Calculated properties

r2SCAN run on Y2Co2Al (space group Immm) finished: local magnetic moment on Y = -0.10 Bohr magnetons, local magnetic moment on Co = 1.49 Bohr magnetons